Computed values

crystal, space group, functional, optical absorption per unit volume of a small spherical particle in water between 400 and 700 nm [μm²/μm³], optical absorption per unit volume of a small spherical particle in water between 700 and 1350 nm [μm²/μm³]
Ca3RhPd2, "Cmmm, #65", r2SCAN, 37, 4.9
Zr3Cu4P2, P-62m, r2SCAN, 13, 4.5
Ir2AgGa2, P4/mbm, r2SCAN, 19, 6.8
Y2IrAg, "Fm-3m, #225", r2SCAN, 22, 9.5
Hf5TiN5, "C2/m, #12", r2SCAN, 23, 5.3
Ba3Au4, "Immm, #71", r2SCAN, 28, 8.6
Pd2Au3In2, C2/m, r2SCAN, 23, 3.7
La4GeTe3, "Cmmm, #65", r2SCAN+rVV10, 14, 14
Ag6Al5, "P1, #1", r2SCAN, 13, 2.2
CaZn2Ga2, "I4/mmm, #139", r2SCAN, 14, 8.0
CuZn6Al2, "C2/m, #12", r2SCAN, 6.8, 2.4
Y2Rh5InB2, P4/mbm, r2SCAN, 15, 5.8
Hf6RhSb2, "P-62m, #189", r2SCAN, 14, 4.2
Y2Ru2Si, "C2/c, #15", r2SCAN, 12, 4.5
Sr2Pt2Bi3, "C2/m, #12", r2SCAN+rVV10, 18, 6.2
Li3Cu4Ga2, "P-3m1, #164", r2SCAN, 39, 1.3